Simulation summary

| formula | space group | functional | result |
|---|---|---|---|
| ordered Mg0.75Cd0.25Te | P-43m | r2SCAN+rVV10 | rms displacement along one axis at 0 K (Mg) 0.064 Å; rms displacement along one axis at 0 K (Cd) 0.049 Å; rms displacement along one axis at 0 K (Te) 0.044 Å |
| Cr3GaMg2S8 | R-3m | DFT (r2SCAN) | rms displacement along one axis at 0 K (Mg) 0.056 Å; rms displacement along one axis at 0 K (Ga) 0.045 Å; rms displacement along one axis at 0 K (Cr) 0.042 Å; rms displacement along one axis at 0 K (S) 0.049 Å |
| CdBeGe2P4 | I-4 | DFT (r2SCAN) | rms displacement along one axis at 0 K (Be) 0.070 Å; rms displacement along one axis at 0 K (Cd) 0.041 Å; rms displacement along one axis at 0 K (Ge) 0.040 Å; rms displacement along one axis at 0 K (P) 0.047 Å |
| ZnErRbTe3 | Cmcm | r2SCAN+rVV10 | rms displacement along one axis at 0 K (Rb) 0.057 Å; rms displacement along one axis at 0 K (Er) 0.038 Å; rms displacement along one axis at 0 K (Zn) 0.051 Å; rms displacement along one axis at 0 K (Te) 0.041 Å |
| L12 Ir3Hf | - | DFT (r2SCAN) | rms displacement along one axis at 0 K (Hf) 0.027 Å; rms displacement along one axis at 0 K (Ir) 0.026 Å |
| PtIn6Si2O9 | Fm-3m | DFT (r2SCAN) | rms displacement along one axis at 0 K (Pt) 0.027 Å; rms displacement along one axis at 0 K (In) 0.036 Å; rms displacement along one axis at 0 K (Si) 0.040 Å; rms displacement along one axis at 0 K (O) 0.057 Å |
| AlInMnS4 | I-4 | DFT (r2SCAN) | rms displacement along one axis at 0 K (Mn) 0.051 Å; rms displacement along one axis at 0 K (In) 0.042 Å; rms displacement along one axis at 0 K (Al) 0.053 Å; rms displacement along one axis at 0 K (S) 0.054 Å |
| IrMn3 | P63/mmc | DFT (r2SCAN) | rms displacement along one axis at 0 K (Mn) 0.042 Å; rms displacement along one axis at 0 K (Ir) 0.030 Å |